Within r²SCAN+rVV10 with HSE06 band edges, F on the Se site in HgZn2Se3 (Cc, monoclinic) (lattice site 4a (0.14 0.09 0.4), growth environment most favourable for its incorporation) is found to have a formation energy in the +1 charge state with the Fermi level at the valence band maximum of 0.23 eV, a formation energy in the 0 charge state with the Fermi level at the valence band maximum of 1.60 eV and a formation energy in the -1 charge state with the Fermi level at the valence band maximum of 2.25 eV.
A H interstitial in AgHg2AlS4 (I-42m, tetragonal) (in the growth regime where the defect forms most readily) was studied in r²SCAN with HSE06 band edges, where its formation energy in the +1 charge state with the Fermi level at the valence band maximum equals -0.10 eV and its formation energy in the 0 charge state with the Fermi level at the valence band maximum equals 1.46 eV.
Within r²SCAN with HSE06 band edges, a H interstitial in Sm2CoScO6 (P21/c, monoclinic) (in the growth regime where the defect forms most readily) is found to have a formation energy in the +1 charge state with the Fermi level at the valence band maximum of -1.01 eV, a formation energy in the 0 charge state with the Fermi level at the valence band maximum of 2.00 eV and a formation energy in the -1 charge state with the Fermi level at the valence band maximum of 6.57 eV.
Within r²SCAN+rVV10 with HSE06 band edges, Mg on the In site in BiInS3 (P21/m, monoclinic) (in the growth regime where the defect forms most readily) is found to have a formation energy in the +1 charge state with the Fermi level at the valence band maximum of 0.78 eV and a formation energy in the -1 charge state with the Fermi level at the valence band maximum of 1.36 eV.
A B vacancy in calcite-type indium borate (R-3c, rhombohedral) (in the growth regime where the defect forms most readily) was studied in r²SCAN with HSE06 band edges (remark: further charges may be stable), where its formation energy in the +2 charge state with the Fermi level at the valence band maximum equals 1.50 eV, its formation energy in the +1 charge state with the Fermi level at the valence band maximum equals 2.50 eV, its formation energy in the 0 charge state with the Fermi level at the valence band maximum equals 5.17 eV, its formation energy in the -1 charge state with the Fermi level at the valence band maximum equals 7.73 eV, its formation energy in the -2 charge state with the Fermi level at the valence band maximum equals 10.63 eV and its formation energy in the -3 charge state with the Fermi level at the valence band maximum equals 14.22 eV.
Within r²SCAN with HSE06 band edges, a Na vacancy in Na2MgSi5O12 (P2/c, monoclinic) (2e position (0, 0.05, 0.25), grown under conditions most conducive to this defect) (remark: further charges may be stable) is found to have a formation energy in the 0 charge state with the Fermi level at the valence band maximum of 1.82 eV and a formation energy in the -1 charge state with the Fermi level at the valence band maximum of 3.62 eV.
N on S's site in Se2S (C2) (in the growth that favours it most) was studied in r²SCAN+rVV10 with HSE06 band edges, where its formation energy in the +1 charge state with the Fermi level at the valence band maximum equals 3.15 eV, its formation energy in the 0 charge state with the Fermi level at the valence band maximum equals 3.44 eV and its formation energy in the -1 charge state with the Fermi level at the valence band maximum equals 4.26 eV.
Within r²SCAN with HSE06 band edges, N on the O site in Ag6W3O8(TeO3)4 (C2/c, monoclinic) (Wyckoff position 8f (0.23, 0.41, 0.45), chemical potentials set by the host's decomposition products) is found to have a formation energy in the +1 charge state with the Fermi level at the valence band maximum of 4.24 eV, a formation energy in the 0 charge state with the Fermi level at the valence band maximum of 4.47 eV and a formation energy in the -1 charge state with the Fermi level at the valence band maximum of 5.43 eV.
Mg on Ga's site in InGa3O6 (Cm) (site 2a at 0.49 0 0.52, in the growth that favours it most) was studied in r²SCAN with HSE06 band edges (remark: The perfect crystal gains by a distortion that a defect or a carrier set off in another calculation, so it is probably unstable at 0 K, and these numbers are for the undistorted form), where its formation energy in the +2 charge state with the Fermi level at the valence band maximum equals 1.27 eV, its formation energy in the 0 charge state with the Fermi level at the valence band maximum equals 1.37 eV and its formation energy in the -1 charge state with the Fermi level at the valence band maximum equals 2.91 eV.
Mg on La's site in La2ZnPdO6 (P21/c) (in equilibrium with the phases into which the crystal would decompose) was studied in r²SCAN with HSE06 band edges, where its formation energy in the +1 charge state with the Fermi level at the valence band maximum equals 3.04 eV and its formation energy in the -1 charge state with the Fermi level at the valence band maximum equals 3.92 eV.
C on the O site in molybdenum trioxide (P63/m, hexagonal) (Wyckoff site 6h, x = 0.5, y = 0.42, z = 0.25, in equilibrium with the competing phases the compound would decompose into) was studied in r²SCAN with HSE06 band edges, where its formation energy in the +3 charge state with the Fermi level at the valence band maximum equals 0.36 eV, its formation energy in the +1 charge state with the Fermi level at the valence band maximum equals 7.34 eV and its formation energy in the 0 charge state with the Fermi level at the valence band maximum equals 10.38 eV.
Within r²SCAN with HSE06 band edges, C on the O site in Ba8In8O19 (Cm, monoclinic) (4b position, fractional coordinates 0.28, 0.39, 0.22, optimal growth conditions for forming the defect) is found to have a formation energy in the -2 charge state with the Fermi level at the valence band maximum of 9.02 eV.